ML WS2 contacted by TaN(110) was studied in r2SCAN+rVV10, where its unrelaxed work of separation equals 1.35 J/m², its spacing equals 2.51 Å, its work function of the contact equals 4.36 eV and its change of vacuum level on adding the sheet equals -0.0457 eV. Within r2SCAN+rVV10, ML WS2 contacted by Y(0001) is found to have a unrelaxed work of separation of 1.59 J/m², a spacing of 2.36 Å, a work function of the contact of 3.34 eV and a change of vacuum level on adding the sheet of 1.03 eV. ML antimonene contacted by Tl(0001) was studied in r2SCAN+rVV10, where its unrelaxed work of separation equals 0.498 J/m², its spacing equals 3.06 Å and its work function of the contact equals 3.61 eV. ML SnSe contacted by Bi(0001) was studied in r2SCAN+rVV10, where its unrelaxed work of separation equals 0.384 J/m², its spacing equals 3.16 Å, its work function of the contact equals 4.06 eV and its change of vacuum level on adding the sheet equals 0.0696 eV.